With PET-MAD-S 1.6 (machine-learned potential), we obtain for ZnCdTl2F6 (space group Fm-3m, cubic) a unit-cell volume of 616.0 Å³, a number of atoms in the cell of 40 and a volume per atom of 15.40 Å³.